Task: estimate the r2SCAN with HSE06 band edges result for Vac(O) in AgMgAsO4 (space group I-4) (remark: further charges may be stable).
Answer: emission width at 300 K (electron capture at charge +1) 0.46 eV

Q: What does r2SCAN give for WIr3Co2 (space group C2/m)?
A: The density of states within about 0.2 eV of the Fermi level is 0.910 states/eV per atom, the spin polarisation near the Fermi level is -37.26 % and the largest spin moment on one atom is 1.727 μB.

Task: estimate the r2SCAN result for the (001) facet of PbTi3O7 (space group P2_1/m).
Answer: surface energy 0.64 J/m2

Q: What does LDA give for cobalt monosilicide (space group Pnma)?
A: The density of states within about 0.2 eV of the Fermi level is 0.562 states/eV per atom.

Task: estimate the r2SCAN result for Y2TaRu3 (space group Cmmm).
Answer: absorption of a small sphere in water (400 to 700 nm) 12 μm²/μm³ and absorption of a small sphere in water (700 to 1350 nm) 5.1 μm²/μm³

Q: What does r2SCAN+rVV10 give for AlGeAsO6 (space group P321)?
A: The computed band gap is 1.92 eV.

Task: estimate the r2SCAN result for LaZrTi (space group P4/nmm).
Answer: field gradient Vzz (La) -8.33 ×10²¹ V/m², field gradient's asymmetry (La) 0.00, quadrupole coupling size (La) 41.5 MHz, highest NQR line (La) 8.89 MHz, field gradient Vzz (Zr) 1.87 ×10²¹ V/m² and field gradient's asymmetry (Zr) 0.00

In the lab, Fe2B (I4/mcm) shows a saturation moment per atom of 1.28 μB (Al2Cu type, bulk magnetic measurements).
Q: What does r2SCAN give for tetragonal diiron boride (space group I4/mcm)?
A: The net magnetic moment is 1.55 μB/atom.

Task: estimate the BLYP result for the (100) facet of W2IrRh (space group I4/mmm) (3.9 Å thick layer).
Answer: density of states within about 0.2 eV of the Fermi level 0.973 states/eV per atom

Task: estimate the r2SCAN+U result for MgFeGe2O6 (space group C2/c).
Answer: largest spin moment within a sphere 3.46 μB

Task: estimate the PBEsol result for W(V) (14-fold site) in V2Ru3Fe3 (space group R3m) (site fraction 1/8).
Answer: substitution energy 0.67 eV

Q: What does r2SCAN+SOC give for Ta8In (space group I4/mmm)?
A: The density of states within about 0.2 eV of the Fermi level is 0.952 states/eV per atom.